DFT results

Calculations on Mo2Fe3Ni in P63/mmc with r2SCAN meta-GGA yield an EFG tensor eigenvalue V_zz for Mo of 0.99 ×10²¹ V/m², an EFG asymmetry (Mo) of 0.00, an abs(C_Q) for Mo of 0.526 MHz, a highest NQR transition frequency for Mo of 0.158 MHz, an EFG tensor eigenvalue V_zz for Fe of -3.70 ×10²¹ V/m² and an EFG asymmetry (Fe) of 0.00. Calculations on C₁₂H₃₂Cl₂MgN₄O₆ in P1̄, no. 2 with r2SCAN+rVV10 yield a nearest-neighbour H–O distance of 0.98 Å, a nearest-neighbour H–C distance of 1.09 Å, a nearest-neighbour C–O distance of 1.24 Å, a nearest-neighbour N–C distance of 1.33 Å, a nearest-neighbour Mg–O distance of 2.02 Å and a nearest-neighbour H–Cl distance of 2.13 Å. Calculations on valence-band holes in SnAuY in P6₃mc, no. 186 with HSE06 with spin–orbit coupling yield a thermopower at 900 K for a doping level of 1e+18 cm⁻³ of -19 uV/K, a thermopower at 900 K for a doping level of 1e+19 cm⁻³ of -19 uV/K, a thermopower at 900 K for a doping level of 1e+20 cm⁻³ of -11 uV/K and a thermopower at 900 K for a doping level of 1e+21 cm⁻³ of 22 uV/K. Calculations on InPt₂Sr in R3̄m, no. 166 with r2SCAN meta-GGA yield a strontium 4d density of states at the Fermi energy per eV per strontium atom of 0.23, a platinum 5d density of states at the Fermi energy per eV per platinum atom of 0.23, an indium 5s density of states at the Fermi energy per eV per indium atom of 0.062 and an indium 5p density of states at the Fermi energy per eV per indium atom of 0.39.